At the r²SCAN level, Mn3Ga (space group Pm-3m) shows a crystallographic density Dx of 6.83 g/cc, an E_compound − E_competing phases of 47 meV per atom, a cohesive energy per atom of 3.26 eV atom⁻¹ and an electronic DOS g(EF) of 0.73 per eV per atom. When Mn3Ga (tetragonal, I4/mmm) is measured, the density is 7184 kg/m³ (300 K, from X-ray cell).
At the r²SCAN level, ZrPt5Si (space group P4/mmm) shows a volume of 15.9 A^3/atom.
At the r²SCAN level, orthorhombic LaPd5Ga7 (space group Imm2, no. 44) shows a real part of the dielectric constant at a wavelength of 633 nm of -6.2 and an ε″(633 nm) of 19.
According to r2SCAN+U, monoclinic SrCaNiWO6 (space group Pc, no. 7) (remark: without LO-TO splitting) has an ω_max(Γ) of 836 cm-1.
At the r2SCAN+rVV10 level, cubic Rb3AuO(110)/pyrochlore Gd2Sn2O7(110) shows an ideal work of separation (W_sep) of 1.06 J/m^2, a shortest distance across the interface of 2.07 Å and a dipole potential step across the interface of -2.06 eV.
At the r2SCAN with HSE06 band edges level, AlCu on amorphous Al2O3 (remark: a learned potential made the glass; doubtful) shows a hole Schottky barrier of 4.439 eV.
According to r²SCAN, orthorhombic ScCuIn (space group Pmma, no. 51) has an imaginary part of the interband dielectric function at 0.5 eV of 41, an imaginary part of the interband dielectric function at 0.75 eV of 43, an imaginary part of the interband dielectric function at 1 eV of 50, an imaginary part of the interband dielectric function at 1.25 eV of 32, an imaginary part of the interband dielectric function at 1.5 eV of 28 and an imaginary part of the interband dielectric function at 2 eV of 20.
According to r2SCAN+rVV10, GaAl4Sb5 (space group R3m) has an enthalpy of formation of -0.23 eV atom⁻¹.
According to r²SCAN, orthorhombic Cu7Zn2Ga2 (space group Imm2, no. 44) has a Cu–Ga nearest-neighbor distance of 2.44 Å, a Cu–Zn nearest-neighbor distance of 2.45 Å and a first-neighbor distance r(Cu–Cu) of 2.51 Å.
According to r²SCAN, orthorhombic CaCu2ZnAl (space group Imm2, no. 44) has an imaginary part of the interband dielectric function at 3 eV of 5.0 and an imaginary part of the interband dielectric function at 5 eV of 4.7.
According to GGA-PBEsol, tetragonal Hf4CN3 (space group P4/mmm, no. 123) has a lowest optical phonon frequency at Γ (imaginary shown as negative) of 109.0 cm-1, a phonon-limited basal-plane resistivity at room temperature of 13.14 uOhm cm, an e-ph resistivity at room temperature (I ∥ c) of 13.93 uOhm cm, a λ of 0.601 and a conduction-electron mean free path at room temperature of 6.707 nm.
At the PBEsol+DMFT level, cubic NbRu2Al (space group Fm-3m, no. 225) shows a max. long-lived d moment (PM state) of 0.022 μ_B and a largest unscreened (instantaneous) d-shell local moment of 1.649 μ_B.